formula & space group & case & method & calculated excess of a free layer's least direct gap over its band gap [eV] & depth of a free layer's highest filled level below the vacuum's [eV] & step in the vacuum level across a free layer [eV] & calculated excess of a free layer's band gap over the crystal's [eV] & net moment of a free layer [μB per nm²] \\
\hline
trigonal PtTe₂ & P3̄m1 & orbitals: Pt Te & r2SCAN+D4 & 0.53 & 4.88 & 0.00 & 0.81 & 0 \\